Computed values

NaLaCdCl₆ (P3̄1c, No. 163) by r2SCAN+rVV10 → m_e* (DOS) 3.5 m_0, CB effective density of states at 300 K 1.6e+20 cm^-3, CB1–CB2 separation 0.00 eV, m_h* 6.3 m_0, m*_DOS,h 11 m_0, VB effective density of states at 300 K 9.4e+20 cm^-3
K2Cd(SeO3)2 (R-3m), Tb on Cd's site by r2SCAN with HSE06 band edges (remark: 4f levels left out) → transition level ε(+1/−1) measured from the VBM 4.24 eV, transition level ε(+1/−1) measured down from the CBM 1.23 eV
Y₅Pd₂Sb (I4/mcm, No. 140) by DFT-r2SCAN → CIELAB lightness L* 74, color coordinate a* 2, CIELAB b* 17, C*_ab 17
K4(SeS)(CO3) (P3m1) by DFT-r2SCAN → incompressibility 21 GPa
CsBe₂I₅ (C2, No. 5), S_{I} defect (site 1 of 3), 1-in-20 replacement by DFT-r2SCAN → calculated width of the largest electronic gap close to E_F 4.064 eV, calculated HOMO-LUMO energy gap ΔE_HL 0.492 eV
Rb₃KSb₂O₅ (Cm, No. 8) by DFT-r2SCAN → convex hull distance ΔE_hull 13 meV per atom, cohesive energy E_c 3.68 eV/atom, density 4.00 g/cm^3, E_form (SOC) -1.640 eV/atom
Ti₂AgAl (P4/mmm, No. 123) by DFT-r2SCAN → mean Ti Bader volume 12.7 Å3, mean Ag Bader volume 21.4 Å3, mean Al Bader volume 19.5 Å3
hexagonal Ti₃AlC₂(0001)/tetragonal Pd₄Se(001) interface by r2SCAN+rVV10 → work of separation 4.98 J/m², minimum interfacial distance 2.58 Å, ΔΦ (Ti₃AlC₂ relative to Pd₄Se) 0.00 eV